Computed values

compound & space group & functional & remark & result \\
\hline
NiAs-type CrSb & P63/mmc & GGA-PBEsol & - & unit cell volume (Z = 2) 77.29 Å³; volume per atom 19.32 Å³ \\
scheelite-type lutetium vanadate & I4$_{1}$/a & vdW-DF2 & - & unit cell volume 293.3 Å³; number of atoms in the cell 24; volume per atom 12.22 Å³ \\
Al$_{3}$CoIr$_{2}$Ti$_{3}$ & P-62m & GGA-PBEsol & - & unit cell volume 129.6 Å³; number of atoms in the cell 9; volume per atom 14.40 Å³ \\
InIrSc$_{2}$ & P4/mmm & r²SCAN & - & unit cell volume 78.24 Å³; number of formula units Z 1 \\
CsLa$_{3}$O$_{5}$ & Pnma & HSEsol & - & unit cell volume 747.0 Å³; number of atoms in the cell 36; volume per atom 20.75 Å³ \\
Hg$_{4}$S$_{3}$Te & I-42m & GGA-PBE & - & unit cell volume 952.0 Å³; number of formula units Z 4 \\
PrH$_{3}$ (praseodymium(III) hydride) & C2/m & r²SCAN & - & unit cell volume 251.5 Å³; number of formula units Z 6 \\
NNb$_{3}$Rh & Cmcm & r²SCAN & - & unit cell volume (20 atoms) 292.0 Å³ \\
MgSc2SiN4 & I-42m & GGA-PBEsol & - & unit cell volume (Z = 2) 200.2 Å³ \\
B$_{4}$MnTi & P6/mmm & r²SCAN & - & unit cell volume 48.90 Å³; number of atoms in the cell 6 \\
Nd$_{2}$O$_{7}$Pd$_{2}$ & Fd-3m & r²SCAN & - & unit cell volume (Z = 8) 1121 Å³ \\
Hf2Ir3Al9 & Cmcm & r²SCAN & - & unit cell volume (Z = 4) 874.2 Å³; volume per atom 15.61 Å³ \\
monoclinic aluminium niobate & - & r2SCAN+D3(BJ)-ATM & - & unit cell volume (24 atoms) 280.8 Å³; volume per atom 11.70 Å³ \\
Pd$_{5}$SbZn & P4/mmm & GGA-PBEsol & - & unit cell volume 112.8 Å³; number of formula units Z 1 \\
SeTe$_{2}$Zn$_{3}$ & I-4m2 & r²SCAN & - & unit cell volume (12 atoms) 316.2 Å³; volume per atom 26.35 Å³ \\
HfMn$_{5}$O$_{6}$ & P-6 & GGA-PBEsol & not the ground state & unit cell volume 130.3 Å³; number of formula units Z 1; volume per atom 10.86 Å³ \\
ClISe & P1 & r2SCAN+D3(BJ) & - & unit cell volume 219.4 Å³; number of atoms in the cell 6 \\
AlGa$_{3}$P$_{4}$ & P3m1 & PET-MAD-S 1.6 (machine-learned potential) & - & unit cell volume 162.7 Å³; number of atoms in the cell 8 \\
Cu$_{2}$N$_{3}$RhSr & P-1 & r²SCAN & - & unit cell volume 405.7 Å³; number of formula units Z 4; volume per atom 14.49 Å³ \\
Co$_{3}$NiSi$_{8}$ & Pm-3m & WC & - & unit cell volume 152.6 Å³; number of atoms in the cell 12; volume per atom 12.72 Å³ \\
cubic tungstic oxide & - & LDA & - & unit cell volume (4 atoms) 53.34 Å³ \\
YZr4O10 & I4/m & GGA-PBEsol & - & unit cell volume 336.2 Å³; number of formula units Z 2 \\
Ge$_{3}$N$_{8}$Si$_{3}$ & R3 & PET-MAD-S 1.6 (machine-learned potential) & - & unit cell volume (hexagonal axes) 435.0 Å³; number of formula units Z 3; volume per atom 10.36 Å³ \\
Li$_{2}$MgSe$_{4}$Si & I-42m & LDA & - & unit cell volume (16 atoms) 361.1 Å³ \\